Calculated properties

compound & symmetry & method & result \\
\hline
Mg2ZnO3 & I4/mmm & DFT-HSE06 & unit cell volume (Z = 2) 113.4 Å³ \\
CaZn$_2$GaAl & I-4m2 & DFT-r2SCAN & unit cell volume (Z = 2) 187.7 Å³ \\
AcRh & P6$_3$/mmc & DFT-r2SCAN & unit cell volume (Z = 2) 108.7 Å³ \\
TaPtCu$_4$ & F-43m & DFT-PBEsol & unit cell volume (24 atoms) 302.7 Å³; volume per atom 12.61 Å³ \\
Sr$_3$CuZn$_2$Si$_3$ & Cmcm & DFT (LDA) & unit cell volume (36 atoms) 791.3 Å³; volume per atom 21.98 Å³ \\
Ag2Sn3SiAs6 & P1 & DFT-PBEsol & unit cell volume (12 atoms) 310.5 Å³; volume per atom 25.88 Å³ \\
TaSb2 & C2/m & DFT-PBEsol & unit cell volume 265.8 Å³; number of atoms in the cell 12 \\
Ti$_3$TaMg$_2$C$_2$ & P3m1 & DFT-r2SCAN & unit cell volume 123.7 Å³; number of atoms in the cell 8 \\